| compound | symmetry | method | remark | result |
|---|---|---|---|---|
| CsN3 | R-3m | r²SCAN | doubtful | orientationally averaged effective hole mass (harmonic average) 2.471 m₀ |
| monoclinic AuSbO2 | P2_1/m | HSE06 | doubtful: it relaxed to a cell whose proportions differ from the given one's by over 8% | orientationally averaged effective hole mass (harmonic average) 1.422 m₀; G_VRH 12.35 GPa; E_Hill 31.83 GPa; highest zone-center phonon frequency of the computed cell 642.9 cm^-1; polycrystalline Poisson's ratio ν (Hill average) 0.288; longitudinal sound velocity vl (polycrystalline) 2.219 km/s |
| MgHgZn2Te4 | Aem2 | LDA | - | orientationally averaged effective hole mass (harmonic average) 0.164 m₀ |
| monoclinic elemental sulfur | C2/c | PBEsol+D3(BJ) | - | orientationally averaged effective hole mass (harmonic average) 0.324 m₀ |